Computed values

Nb₂B₂C (space group No. 194) / r2SCAN+rVV10 / total spin moment 0.00 μB/formula unit
Nb₂HfZnO₈ (space group No. 3) / r²SCAN / net magnetic moment 0.00 μB/formula unit
Na₅SbF₄ (space group No. 164) / r2SCAN+rVV10 / net moment 0.00 μB/formula unit
Ni₃B₇O₁₃I (space group No. 161) / r2SCAN+U / net moment per formula unit 0.00 μB
Ni₂Fe₃ (space group No. 123) / rev-vdW-DF2 / net magnetic moment 8.34 μB per formula unit
Fe₄Rh (space group No. 166) / GGA-PBEsol (remark: doubtful) / magnetic moment 10.73 μB/formula unit
Ga₂Bi₂Se₅ (space group No. 164) / r2SCAN+D4 / net magnetic moment 0.00 μB/formula unit
AuCsCl₂ (space group No. 166) / r2SCAN+rVV10 / net magnetic moment 0.00 μB per formula unit
VCa₂O₄ (space group No. 2) / r2SCAN+U / net magnetic moment 0.00 μB/formula unit
RhTiGe (space group No. 46) / r²SCAN / net magnetic moment 0.54 μB/formula unit
Fe₂CrCSn (space group No. 123) / LDA (remark: another spin order may be lower) / total magnetic moment per formula unit 3.88 μB
Bi₂I₅Cl (space group No. 1) / r2SCAN+rVV10 / magnetic moment per formula unit 0.00 μB
W₅Si₂ (space group No. 127) / r²SCAN / total spin moment 0.00 μB per formula unit
AgMgF3 (space group Pnma) / r2SCAN+rVV10 / net moment per formula unit 0.00 μB
Ag2Co2TeO6 (space group C2/m) / LDA+U (remark: another spin order may be lower) / total magnetic moment 6.00 μB per formula unit
CoFe₂ (space group No. 65) / LDA (VWN) / net moment 6.74 μB/formula unit
4H-CdI2 (space group P63mc) / r2SCAN+rVV10 / magnetic moment 0.00 μB per formula unit
Ta₄Sr₅O₁₅ (space group No. 164) / r²SCAN / net moment 0.00 μB per formula unit
Sr₂₁B₆N₂₀ (space group No. 3) / r²SCAN / magnetic moment 0.00 μB per formula unit
Ta₂CoO₆ (space group No. 136) / r²SCAN / magnetic moment per formula unit 0.00 μB
CaAu4Cd2 (space group I4/mmm) / r²SCAN / net moment 0.00 μB per formula unit
VF₄ (space group No. 139) / r2SCAN+U+rVV10 / magnetic moment per formula unit 0.00 μB
Pu₃BrCl₇ (space group No. 156) / r2SCAN+rVV10 / total spin moment 16.00 μB per formula unit
Cu2MgS2 (space group P-3m1) / GGA-PBE / magnetic moment per formula unit 0.00 μB